Computed values

tetragonal LaVO4
functional: r²SCAN
vibrational entropy (50 K): 9.6 J/(mol K)
vibrational entropy (100 K): 34.8 J/(mol K)
vibrational entropy (200 K): 86.4 J/(mol K)
vibrational entropy (298 K): 127.8 J/(mol K)
vibrational entropy (600 K): 216.0 J/(mol K)
vibrational entropy (1000 K): 288.0 J/(mol K)

NiCr5S8 (P2/m)
functional: r²SCAN
vibrational entropy (50 K): 15 J/(mol K)
vibrational entropy (100 K): 78 J/(mol K)
vibrational entropy (200 K): 228 J/(mol K)
vibrational entropy (298 K): 344 J/(mol K)
vibrational entropy (600 K): 574 J/(mol K)
vibrational entropy (1000 K): 749 J/(mol K)